monoclinic F4H8MgN2 [P21/c] | r2SCAN+rVV10 | shear modulus 23.6 GPa | Young's modulus (Y) 61.6 GPa | Poisson's ratio 0.30 | mass density 2.06 g cm⁻³ | B 50.6 GPa | universal anisotropic index 0.98